formula & space group & functional & volume of the conventional unit cell (8 atoms) [Å³] \\
\hline
intermetallic ZrCo3Rh4 & P4/mmm & r2SCAN meta-GGA & 110.9 \\